Computed values

[hybrid DFT (HSE06)] Ag9Ge2O8I (C2/m): computed direct band gap = 0.89 eV, computed band gap in the presence of spin-orbit coupling = 0.48 eV, computed spin-orbit-corrected direct band-gap energy = 0.84 eV
[r²SCAN+rVV10] AgK2Sb (Cmcm): average Bader volume per K atom = 24.1 Å^3, average Bader volume per Ag atom = 34.1 Å^3, average Bader volume per Sb atom = 51.0 Å^3
[DFT (r2SCAN)] ordered InP0.25As0.75(11-20) surface (R-3m), 7.9 Å film: WF = 4.85 eV
[r²SCAN with HSE06's shift] non-crystalline ZTO (Sn:Zn = 60:40) (remark: a learned potential made the glass): refractive index at 633 nm = 2.082
[SCAN+rVV10] In2AlGaSbAs3 (Cm): mh* (harmonic average over directions) = 0.074 m_0
[DFT (PBEsol)] IrPdNi4Ge4Si2 (I4mm): formation energy per atom = -0.25 eV/atom
[r²SCAN+rVV10] C14H14CoN2O4 (P-1): me* (2° from [011]) = 1.2 m_0, electron mass in a direction 10° away from the perpendicular to the b–c plane = 4.8 m_0, me* (13° from [01−1]) = 14 m_0
[GW (G0W0 from r²SCAN)] γ-Ge3N4 (Fd-3m): computed direct band gap = 3.66 eV, VBM quasiparticle weight Z = 0.79, Z(CBM) = 0.83, computed band gap in the presence of spin-orbit coupling = 3.57 eV, computed spin-orbit-corrected direct band-gap energy = 3.63 eV
[r²SCAN+rVV10 shifted to the HSE06 gap] Cs2Au2ZrTe4 (C222): computed absorption onset energy minus bandgap = 0.38 eV, threshold energy for direct absorption of 10 per micrometer = 2.42 eV, α_direct at λ = 589 nm = 0.00 per μm, ideal solar conversion efficiency of a 0.5 micron thick PV cell without phonon-assisted absorption = 14.6 %
[DFT (r2SCAN)] Ir3CoLa2Ge4 (P-4m2): electric field gradient Vzz at La = 4.29 ×10²¹ V/m², asymmetry parameter of the electric field gradient at La = 0.55, La quadrupolar coupling constant CQ (absolute value) = 21.4 MHz, highest zero-field quadrupole resonance frequency of the La nuclei = 4.44 MHz, electric field gradient Vzz at Co = -1.98 ×10²¹ V/m², asymmetry parameter of the electric field gradient at Co = 0.00
[HSE06 + spin-orbit coupling] WSeS (P-3m1): Seebeck coefficient S of the undoped material at 600 K = -218 uV/K, Seebeck coefficient S of the undoped material at 900 K = -175 uV/K
[r²SCAN+rVV10] KPb2PuBr8 (P2/m): magnetization M = 0.42 μB/atom
[hybrid DFT (HSE06)] SnCdSSe (P-6m2): lowest zone-center optical phonon frequency (negative if imaginary) = 27.36 1/cm
[DFT (r2SCAN)] PdSr2 (I4/mcm): mass per unit volume = 4.635 g/cm3, average nearest-neighbour interatomic distance = 3.261 Å, lattice constant a = 7.515 Å, cell parameter along the c axis = 7.146 Å, average of the 10 shortest interatomic distances from the Pd site = 3.323 Å
[Boltzmann equation in r²SCAN] Al2Ca3As4 (C2/c): ratio of coherence conductivity κc to total lattice thermal conductivity κL at 300 K (BTE with the r2SCAN functional) = 12.07 %, ratio of largest to smallest principal lattice thermal conductivity at 300 K from the phonon Boltzmann equation at the r²SCAN level = 1.42, lowest principal lattice thermal conductivity at 300 K from the phonon Boltzmann equation with r2SCAN force constants = 1.62 W/(m K), average phonon linewidth-to-frequency ratio at 300 K from the Boltzmann transport equation with r2SCAN = 1.83 %, average lattice thermal conductivity at 300 K from the Boltzmann transport equation with r2SCAN = 2.07 W/(m K), direction-averaged κL (r2SCAN, 300 K, 20 nm grains) = 1.16 W/(m K)
[DFT (r2SCAN)] CuRu2O6 (P42/mnm): vib. free energy (50 K) = 69 meV atom⁻¹, vib. free energy (100 K) = 68 meV atom⁻¹, vib. free energy (200 K) = 61 meV atom⁻¹, vib. free energy (298 K) = 47 meV atom⁻¹, vib. free energy (600 K) = -32 meV atom⁻¹, vib. free energy (1000 K) = -192 meV atom⁻¹
[r²SCAN + spin-orbit coupling] CsHgAuS2 (Cmme): spin-orbit-induced spin splitting in the valence band = 0.00 meV, linear-in-k valence-band spin-splitting parameter = 0.00 eV Å, conduction-electron spin splitting = 0.00 meV, conduction-band spin-splitting coefficient α = 0.00 eV Å
[r²SCAN+U+rVV10] Fe2Ag2Cl7 (P21): Weiss constant θ = -111 K
[DFT (r2SCAN)] Zr3Ta3FeGa2 (P-62m): optical dielectric constant (real part, 633 nm) = -1.8, optical dielectric constant (imaginary part, 633 nm) = 18
[HSE06 + spin-orbit coupling] MgWO4 (P2/c), holes: thermopower at 900 K for a doping level of 1e+18 cm⁻³ = 810 uV/K, thermopower at 900 K for a doping level of 1e+19 cm⁻³ = 612 uV/K, thermopower at 900 K for a doping level of 1e+20 cm⁻³ = 415 uV/K, thermopower at 900 K for a doping level of 1e+21 cm⁻³ = 230 uV/K
[hybrid DFT (HSE06)] MgLa2Te4 (I-42d): computed direct band gap = 1.57 eV, computed band gap in the presence of spin-orbit coupling = 1.28 eV, computed spin-orbit-corrected direct band-gap energy = 1.28 eV
[DFT (r2SCAN)] LaBa3O4 (C2/m): reflectance dip wavelength = 610 nm, reflectivity at the dip = 1 %
[DFT (r2SCAN)] LiScMgPt (F-43m): unscreened Drude ħω_p = 3.83 eV, lowest plasmon energy = 12.17 eV, opaque-surface solar absorptance α_sol = 48 %, luminous transmittance T_lum for a 10 nm thin film = 26 %, ⟨ε2^inter⟩ (800–2500 nm) = 24
[r²SCAN with HSE06 band edges] zinc-blende AlP (F-43m), Be-on-Al substitution: (0/1-) thermodynamic transition level above the valence band edge = 0.14 eV, (0/1-) thermodynamic transition level below the conduction band edge = 2.15 eV